Simulation summary

[r2SCAN] GaF3 (#63): Ga root mean square displacement (1D RMSD) at 298 K = 0.072 Å, F root mean square displacement (1D RMSD) at 298 K = 0.103 Å
[r2SCAN] paracelsian-type SrGa2Si2O8: Sr root mean square displacement (1D RMSD) at 298 K = 0.093 Å, Ga root mean square displacement (1D RMSD) at 298 K = 0.079 Å, Si root mean square displacement (1D RMSD) at 298 K = 0.075 Å, O root mean square displacement (1D RMSD) at 298 K = 0.100 Å
[r2SCAN] Ra3In2O5Cl2 (#139): Ra root mean square displacement (1D RMSD) at 298 K = 0.092 Å, In root mean square displacement (1D RMSD) at 298 K = 0.072 Å, O root mean square displacement (1D RMSD) at 298 K = 0.108 Å, Cl root mean square displacement (1D RMSD) at 298 K = 0.115 Å
[r2SCAN] Ba3MgGe2 (#72): Ba root mean square displacement (1D RMSD) at 298 K = 0.133 Å, Mg root mean square displacement (1D RMSD) at 298 K = 0.125 Å, Ge root mean square displacement (1D RMSD) at 298 K = 0.121 Å